First-principles data

With r2SCAN+rVV10, we obtain for KAs (space group No. 19) an energy above the ground-state hull of 0.0 meV atom⁻¹, an atomization energy per atom of 2.58 eV per atom and a theoretical density of 3.11 g/cm3.

With r2SCAN+rVV10, we obtain for GaKRb₂Cl₆ (space group No. 164) an energy above the ground-state hull of 54 meV atom⁻¹, an atomization energy per atom of 3.29 eV per atom and a theoretical density of 2.55 g/cm3.

Calculations on Sn₂Pt₂NbSc (space group No. 31) with r²SCAN yield an energy above the ground-state hull of 14 meV atom⁻¹, an atomization energy per atom of 5.67 eV per atom, a theoretical density of 10.18 g/cm3 and a heat of formation with spin-orbit effects included of -0.938 eV per atom.

Calculations on TcCl4 (space group Pbca) with r2SCAN+rVV10 yield an energy above the ground-state hull of 0.0 meV atom⁻¹, an atomization energy per atom of 3.42 eV per atom and a theoretical density of 3.28 g/cm3. As measured, TcCl4 (Pbca) has a density of 3.3 g/cm³.

With r2SCAN+rVV10, we obtain for C14H12N4 (space group P-1) an energy above the ground-state hull of 212 meV atom⁻¹, an atomization energy per atom of 5.15 eV per atom and a theoretical density of 1.38 g/cm3.

Calculations on AgSeO₄ (space group No. 2) with r²SCAN yield an energy above the ground-state hull of 28 meV atom⁻¹, an atomization energy per atom of 3.26 eV per atom and a theoretical density of 4.54 g/cm3.

With r²SCAN, we obtain for Ru₂PdRbO₈ (space group No. 12) an energy above the ground-state hull of 88 meV atom⁻¹, an atomization energy per atom of 4.29 eV per atom and a theoretical density of 4.55 g/cm3.

Calculations on Cs3Na2I3Br2 (space group I4/mmm) with r2SCAN+rVV10 yield an energy above the ground-state hull of 61 meV atom⁻¹, an atomization energy per atom of 2.93 eV per atom, a theoretical density of 3.66 g/cm3 and a heat of formation with spin-orbit effects included of -1.732 eV per atom.